When Y3GeS2 (space group Immm, orthorhombic) is calculated with r²SCAN, the C44 is 42.6 GPa, the C55 is 84.7 GPa and the C66 is 45.9 GPa.